r2SCAN+rVV10 run on potassium calcium erbium chloride KCaErCl6 in P-31c, No. 163 finished: electron mass (in the ab plane) = 2.3 m_e, electron mass (along c) = 7.5 m_e
DFT (PBEsol) run on Y6PtIn2 intermetallic in P-62m, No. 189, Al incorporated on the In sublattice, 1 out of 6 finished: substitution energy = 0.44 eV
PBEsol+DMFT run on RuAsO4 in I4_1md, No. 109, N incorporated on the O sublattice (next to 2 As and 1 Ru), 1 out of 16 finished: largest lasting moment of a d shell in the paramagnet = 1.599 μB, largest instantaneous moment of a d shell = 2.025 μB
r2SCAN+U run on Pb2CuP2O8 in C2/m, No. 12 finished: mean spins with what they induce (Cu) = 1 μB